{"formula": "Pb15CaSe16", "sg": "#229", "xc": "r2SCAN+rVV10", "volume per atom [Å3/atom]": 29}
{"formula": "BaPb2S3", "sg": "Immm", "xc": "r2SCAN+rVV10", "volume per atom [Å3/atom]": 28}
{"formula": "Ga5Nb2", "sg": "#127", "xc": "r2SCAN", "volume per atom [Å3/atom]": 17}
{"formula": "GaAl3P2As2", "sg": "Amm2", "case": "at 6 GPa", "xc": "GFN1-xTB (tight binding)", "volume per atom [Å3/atom]": 20}
{"formula": "Pd8Y", "sg": "#139", "xc": "r2SCAN", "volume per atom [Å3/atom]": 16}
{"formula": "ordered Al1.5Ga0.5PBi", "sg": "#5", "xc": "PBEsol", "volume per atom [Å3/atom]": 25}
{"formula": "LuCaNaF6", "sg": "#44", "xc": "r2SCAN", "volume per atom [Å3/atom]": 13}
{"formula": "Co2NbB2", "sg": "#36", "xc": "r2SCAN", "volume per atom [Å3/atom]": 10}